Computed values

formula	space group	functional	volume of the conventional unit cell [Å³]	number of atoms in the cell
Cd2ZnTe3	I-4m2	DFT-PBE	403.2	12